DFT results

1. Ag4P2S7 in No. 15: r²SCAN total spin moment 0.00 μB per formula unit
2. α-AlH3: r²SCAN total spin moment 0.00 μB per formula unit